{"compound": "Ti5MnSb2", "space_group": "I4/mcm", "method": "DFT-r2SCAN", "d ln M/d ln V": 2.90, "bulk modulus B [GPa]": 112}
{"compound": "Cd5S3SeTe", "space_group": "Imm2", "system": "(100) surface plane, 4.3 Å thick film", "method": "DFT-PBEsol", "surface IP [eV]": 5.3}